DFT-r2SCAN gives Sc<sub>3</sub>Ag<sub>2</sub>Ga<sub>4</sub> [C2/m] a stiffness coefficient c<sub>46</sub> of -2.9 GPa.

DFT-r2SCAN predicts that LaRhGa<sub>3</sub> [Cmcm] has a stiffness coefficient c<sub>11</sub> of 157 GPa, a stiffness coefficient c<sub>12</sub> of 66.2 GPa, a stiffness coefficient c<sub>13</sub> of 71.6 GPa, a stiffness coefficient c<sub>22</sub> of 173 GPa, a stiffness coefficient c<sub>23</sub> of 67.9 GPa and a stiffness coefficient c<sub>33</sub> of 158 GPa.

DFT-r2SCAN predicts that Sr2LaSbO6 [P21/c] has a stiffness coefficient c<sub>46</sub> of 8.7 GPa.

DFT-r2SCAN gives NbNiRhIr [Pmmm] a stiffness coefficient c<sub>44</sub> of 184 GPa, a stiffness coefficient c<sub>55</sub> of 173 GPa and a stiffness coefficient c<sub>66</sub> of 165 GPa.

DFT-r2SCAN gives BaCaAuZn [Amm2] a stiffness coefficient c<sub>11</sub> of 55.6 GPa, a stiffness coefficient c<sub>12</sub> of 24.5 GPa, a stiffness coefficient c<sub>13</sub> of 27.3 GPa, a stiffness coefficient c<sub>22</sub> of 42.6 GPa, a stiffness coefficient c<sub>23</sub> of 24.4 GPa and a stiffness coefficient c<sub>33</sub> of 31.0 GPa.

DFT-r2SCAN gives Y<sub>2</sub>RhGe [P2<sub>1</sub>/m] a stiffness coefficient c<sub>46</sub> of -0.1 GPa.

DFT-r2SCAN gives Nb<sub>5</sub>Ge<sub>3</sub> [I4/mcm] a stiffness coefficient c<sub>11</sub> of 370 GPa, a stiffness coefficient c<sub>12</sub> of 121 GPa, a stiffness coefficient c<sub>13</sub> of 104 GPa, a stiffness coefficient c<sub>33</sub> of 317 GPa, a stiffness coefficient c<sub>44</sub> of 84.4 GPa and a stiffness coefficient c<sub>66</sub> of 109 GPa.

DFT-r2SCAN gives Pd<sub>2</sub>Cu<sub>2</sub>Au [C2/m] a stiffness coefficient c<sub>44</sub> of 54.5 GPa, a stiffness coefficient c<sub>55</sub> of 37.5 GPa, a stiffness coefficient c<sub>66</sub> of 74.2 GPa, a stiffness coefficient c<sub>15</sub> of 30.4 GPa, a stiffness coefficient c<sub>25</sub> of -10.2 GPa and a stiffness coefficient c<sub>35</sub> of -16.1 GPa.

DFT-r2SCAN gives ScFe<sub>6</sub>Ga<sub>6</sub> [Immm] a stiffness coefficient c<sub>11</sub> of 255 GPa, a stiffness coefficient c<sub>12</sub> of 60.5 GPa, a stiffness coefficient c<sub>13</sub> of 92.1 GPa, a stiffness coefficient c<sub>22</sub> of 275 GPa, a stiffness coefficient c<sub>23</sub> of 54.1 GPa and a stiffness coefficient c<sub>33</sub> of 261 GPa.

DFT-r2SCAN gives Mg3IrZn2 [P2/m] a stiffness coefficient c<sub>12</sub> of 81.0 GPa, a stiffness coefficient c<sub>22</sub> of 126 GPa, a stiffness coefficient c<sub>23</sub> of 63.5 GPa and a stiffness coefficient c<sub>33</sub> of 167 GPa.

r²SCAN+rVV10 gives C<sub>13</sub>H<sub>23</sub>BN<sub>2</sub> [P2<sub>1</sub>] a stiffness coefficient c<sub>44</sub> of 5.6 GPa, a stiffness coefficient c<sub>55</sub> of 7.7 GPa, a stiffness coefficient c<sub>66</sub> of 4.5 GPa, a stiffness coefficient c<sub>15</sub> of -1.5 GPa, a stiffness coefficient c<sub>25</sub> of -0.8 GPa and a stiffness coefficient c<sub>35</sub> of 0.1 GPa.

DFT-r2SCAN gives BaPdSi<sub>2</sub> [Pmmn] a stiffness coefficient c<sub>11</sub> of 133 GPa, a stiffness coefficient c<sub>12</sub> of 73.2 GPa, a stiffness coefficient c<sub>13</sub> of 17.0 GPa, a stiffness coefficient c<sub>22</sub> of 113 GPa, a stiffness coefficient c<sub>23</sub> of 36.3 GPa and a stiffness coefficient c<sub>33</sub> of 106 GPa.

r²SCAN+rVV10 predicts that Ba<sub>6</sub>Pt<sub>2</sub>P [C2/m] has a stiffness coefficient c<sub>46</sub> of 3.7 GPa.

DFT-r2SCAN gives Sc<sub>6</sub>PtAs<sub>2</sub>Se<sub>3</sub> [C2/m] a stiffness coefficient c<sub>11</sub> of 170 GPa, a stiffness coefficient c<sub>12</sub> of 37.7 GPa, a stiffness coefficient c<sub>13</sub> of 45.9 GPa, a stiffness coefficient c<sub>22</sub> of 154 GPa, a stiffness coefficient c<sub>23</sub> of 72.8 GPa and a stiffness coefficient c<sub>33</sub> of 146 GPa.

DFT-r2SCAN gives Ca<sub>2</sub>MgAu<sub>4</sub>Al<sub>3</sub> [P-4m2] a stiffness coefficient c<sub>11</sub> of 99.7 GPa, a stiffness coefficient c<sub>12</sub> of 58.6 GPa, a stiffness coefficient c<sub>13</sub> of 77.8 GPa, a stiffness coefficient c<sub>33</sub> of 100 GPa, a stiffness coefficient c<sub>44</sub> of 22.7 GPa and a stiffness coefficient c<sub>66</sub> of 21.9 GPa.

DFT-r2SCAN gives Y<sub>3</sub>SiO [Pnma] a stiffness coefficient c<sub>44</sub> of 54.7 GPa, a stiffness coefficient c<sub>55</sub> of 57.0 GPa and a stiffness coefficient c<sub>66</sub> of 73.0 GPa.